Simulation summary

With r²SCAN with spin-orbit coupling, we obtain for Hf1 O3 Sn1 in R3m, #160 a Rashba parameter at the VBM (r2SCAN) of 0.16 eV Å and a valence-band-edge valley splitting calculated with r²SCAN of 0.000 meV.